Simulation summary

Y6P2Sb3As (space group Cm) by PET-OMAD-S (machine-learned potential) -> E_f -1.4 eV per atom
Hf2TiNi4As4 (space group No. 6) by r2SCAN meta-GGA -> E_f -0.8 eV per atom
Mg2AgZn (space group No. 123) by r2SCAN meta-GGA -> E_f -0.1 eV per atom
La3BiO6 (space group No. 14) by r2SCAN meta-GGA -> E_f -3.0 eV per atom
AgIn2 (space group Cmmm) by r2SCAN meta-GGA -> E_f 0.0 eV per atom
Au3In3S3Te2Se (space group Cm) by DFT (PBEsol) -> E_f -0.2 eV per atom
Gd3Mg3HgGa2 (space group No. 189) by r2SCAN meta-GGA -> E_f -0.5 eV per atom
YNiSn2 (space group No. 63) by r2SCAN meta-GGA -> E_f -0.5 eV per atom